Q: What does r2SCAN+rVV10 give for AlInAs$_{2}$(112) [zincblende (110)] on top of Al$_{2}$Ge$_{2}$O$_{7}$(110)?
A: The separation work is 1.13 J/m², the shortest interatomic distance across the interface is 1.74 Å and the interfacial dipole shift is -0.00833 eV.

Q: What does r2SCANh give for PbSc2O4 (Pnma)?
A: The magnetic moment is 0.00 Bohr magnetons per atom.

Task: estimate the TASK result for triclinic NaSe (sodium selenide) (P$\bar{1}$, no. 2).
Answer: computed direct band gap 2.049 eV

Q: What does r2SCAN with HSE06 band edges give for Cl on O's site in HfTi3O8 (P-1) (site 2i at 0.42 0.63 0.65) (remark: further charges may be stable)?
A: The 0–0 transition energy for hole capture starting from charge state 0 is 3.52 eV, the structural relaxation energy after a defect of charge 0 captures a hole is 0.53 eV, the average phonon energy ⟨ħω⟩ for hole trapping at a defect of charge 0 is 81 meV, the lower limit of the Huang-Rhys parameter for hole capture at q = 0 is 6.6, the classical energy barrier for hole capture by multiphonon emission at charge 0 is 4.20 eV and the free-to-bound emission peak (radiative hole capture, initial q = 0) is 2.99 eV.

Q: What does r2SCAN meta-GGA give for monoclinic LiMnOsO$_{6}$ (lithium manganese osmium oxide) (C2, no. 5)?
A: The hole mass along the b-axis is 4.2 m_0, the m$_{h}$ at 6° to [001] is 8.0 m_0 and the hole effective mass m$_{h}$* at 6° from the (100) normal is 17 m_0.

Task: estimate the r2SCAN+rVV10 result for GaSe2 (P1) (at 300 K).
Answer: κ$_{lat}$ (a axis) 6.2 W/m·K, κ$_{L}$ along b 2.4 W/m·K and κ$_{L}$ along c 3.1 W/m·K

Q: What does r2SCAN+rVV10 give for rhombohedral Sr$_{3}$Ca$_{5}$Te$_{8}$ (strontium calcium telluride) (R$\bar{3}$m, no. 166) (for T = 600 K)?
A: The ω at 50% κ$_{ph}$ accumulation is 47 cm^-1 and the ω at 90% κ$_{ph}$ accumulation is 91 cm^-1.

Task: estimate the r2SCAN meta-GGA result for rhombohedral CeAm$_{4}$N$_{5}$ (cerium americium nitride) (R$\bar{3}$m, no. 166).
Answer: per-atom electron population of the occupied Am(5f) states 6.3, band center ε_5f − E$_{F}$ of occupied Am states -0.71 eV, per-atom electron population of the occupied N(2p) states 3.8 and band center ε_2p − E$_{F}$ of occupied N states -2.72 eV